First-principles data

## monoclinic CuCs2PSe4 (space group No. 5)
r2SCAN+rVV10 results
cell volume V (Z = 2): 503.8 Å³

## Ti6BC3 (space group Amm2)
r²SCAN results
volume of the unit cell (Z = 2): 218.0 Å³
volume per atom: 10.90 Å³

## Ca4PbS5 (space group C2/m)
r²SCAN results
cell volume: 478.0 Å³
number of formula units Z: 2

## monoclinic NbTi2Ge (space group No. 11)
r²SCAN results
conventional cell volume (Z = 2): 130.6 Å³

## monoclinic AuLiS2 (space group No. 12)
GGA-PBEsol results
cell volume V (Z = 2): 151.8 Å³

## orthorhombic WGeSi (space group No. 63)
PET-OMAD-S (machine-learned potential) results
unit cell volume (Z = 4): 169.8 Å³

## CsRbCaCl4 (space group I4mm)
PET-OMat-S (machine-learned potential) results
volume of the conventional unit cell: 501.6 Å³
number of atoms in the cell: 14

## orthorhombic germanium disulphide (space group No. 43)
PET-OMAD-S (machine-learned potential) results
volume of the conventional unit cell (Z = 24): 1976 Å³